Calculated properties

BiSbN2F2 [C2/c], neutral Bi-on-Sb antisite, 24-atom cell by PBE+D3(BJ) → mean outward shift of the defect site's first shell of neighbours 0.113 Å, largest shift of a host atom 0.204 Å
Hf2CO [R-3m], neutral Va_O, 28-atom cell by PBEsol → mean outward shift of the defect site's first shell of neighbours -0.011 Å, largest shift of a host atom 0.055 Å